| crystal | symmetry | method | remark | result |
|---|---|---|---|---|
| ordered Ba0.75Sr0.25O | Cmmm, #65 | DFT (PBEsol) | - | unit cell volume 315.4 Å³; number of atoms in the cell 16 |
| palladium carbide (PdC2) | Pa-3, #205 | SevenNet-l3i5 (machine-learned potential) | - | cell volume V 127.8 Å³; number of atoms in the cell 12; volume per atom 10.65 Å³ |
| SiSe2 | I-42d | r²SCAN+rVV10 | - | conventional cell volume (12 atoms) 306.6 Å³ |
| YGe2 | I41/amd | HSE06 hybrid DFT | - | volume of the conventional unit cell (Z = 4) 259.5 Å³ |
| Tl3Sc2VSe6 | C2/m | r²SCAN+rVV10 | - | unit cell volume 595.9 Å³; number of atoms in the cell 24 |
| Cs2SnCl2At2 | I4/mmm, #139 | HSE06 hybrid DFT | - | cell volume (14 atoms) 629.7 Å³ |
| Ba2SiS4 | Ama2, #40 | HSE06 hybrid DFT | - | unit cell volume (Z = 4) 803.0 Å³ |
| titanium manganese rhodium germanide (TiMnRhGe) | F-43m, #216 | HSE06 hybrid DFT | - | cell volume (16 atoms) 208.3 Å³; volume per atom 13.02 Å³ |
| Ta2HfNbV2C4 | Pm, #6 | AM05 | - | volume of the conventional unit cell (Z = 1) 119.9 Å³ |
| GdNi2Be3 intermetallic | P6/mmm, #191 | r2SCAN meta-GGA | - | unit cell volume 74.22 Å³; number of atoms in the cell 6 |
| lead sulfide (Pb2S3) | C2/m, #12 | BEEF-vdW | doubtful | unit cell volume (Z = 2) 292.2 Å³ |
| CuPt-ordered In0.5Ga0.5P | - | MACE-MPA-0 (machine-learned potential) | - | unit cell volume (hexagonal axes, 12 atoms) 286.6 Å³ |
| yttrium zirconium oxide (Y2ZrO5) | Cmcm, #63 | r2SCAN meta-GGA | - | volume of the conventional unit cell (Z = 4) 500.8 Å³ |
| potassium actinium iron hydride (KAcFeH6) | P3m1, #156 | DFT (PBEsol) | - | unit cell volume (Z = 1) 98.71 Å³ |
| MoNi3 | P63/mmc | PET-OMat-S (machine-learned potential) | - | unit-cell volume (Z = 2) 94.65 Å³; volume per atom 11.83 Å³ |
| zirconium vanadium tungsten nitride (ZrV2WN2) | Pmma, #51 | r2SCAN meta-GGA | - | volume of the conventional unit cell (Z = 2) 142.0 Å³; volume per atom 11.84 Å³ |